Calculated properties

compound & symmetry & theory & remark & result \\
\hline
Cd(H2PO2)2 & C2/c & r2SCAN+rVV10 & without LO-TO splitting & ω$_{max}$(Γ) 2442 cm^-1 \\
Rb$_{5}$CeO$_{4}$ & #65 & r2SCAN+rVV10 & - & free-carrier plasma energy without interband screening 1.18 eV; smallest eigenvalue of the unscreened plasma frequency tensor 0.29 eV; lowest plasmon frequency 1.11 eV; interband threshold energy E$_{ib}$ 2.92 eV; photon-energy span of the clear window above the plasmon 1.81 eV; solar energy absorption of an opaque layer 83 % \\